Computed values

GaBiCs₂Br₆ in Fm3̄m, No. 225 by rev-vdW-DF2 => net spin moment 0.00 μ_B/atom
BiSrLi in P4/nmm, No. 129 by r²SCAN => net spin moment 0.00 μ_B/atom